DFT results

Formula, Symmetry, Method, Result
Co-Fe-Cu compound Co3Fe3Cu2, "Cmmm, #65", GGA-PBEsol, volume of the unit cell (Z = 2) 174.8 Å³; volume per atom 10.93 Å³
YAl2C2 (yttrium aluminum carbide), "P-3m1, #164", r²SCAN, volume of the unit cell (10 atoms) 136.4 Å³; volume per atom 13.64 Å³
Pb4SSe2Te, "P4/mmm, #123", GGA-PBEsol, volume of the unit cell (8 atoms) 232.9 Å³
InGa2N2Bi, P3m1, LDA, volume of the unit cell 107.7 Å³; number of atoms in the cell 6
FrAt2, "C2/m, #12", r2SCAN+rVV10, volume of the unit cell (12 atoms) 735.0 Å³; volume per atom 61.25 Å³
ScInS3 (scandium indium sulfide), "Cmc21, #36", LDA, volume of the unit cell (Z = 4) 440.1 Å³; volume per atom 22.01 Å³
Hf2CO2, "P63/mmc, #194", r2SCAN+rVV10, volume of the unit cell 119.2 Å³; number of atoms in the cell 10; volume per atom 11.92 Å³
ordered LaSb0.2P0.8, "Immm, #71", r2SCAN+SOC, volume of the unit cell (20 atoms) 587.7 Å³; volume per atom 29.39 Å³
TaTi3C2 (tantalum titanium carbide), "P-3m1, #164", GAM, volume of the unit cell (Z = 2) 156.9 Å³
Ga5C (gallium carbide), "C2/m, #12", r²SCAN, volume of the unit cell 448.1 Å³; number of atoms in the cell 24; volume per atom 18.67 Å³
Ni5AlAs (nickel aluminum arsenide), "P4/mmm, #123", GGA-PBEsol, volume of the unit cell (7 atoms) 82.22 Å³
Ta-Mo compound TaMo5, "Cmmm, #65", r²SCAN, volume of the unit cell (Z = 2) 191.7 Å³; volume per atom 15.98 Å³